DFT results

r²SCAN+rVV10 predicts that a film of cubic calcium telluride (100) on cubic ruthenium ditelluride (100) has an ideal work of separation of 0.691 J/m², a shortest nearest-neighbour distance across the interface of 3.06 Å and a potential step due to the interface dipole of -0.817 eV.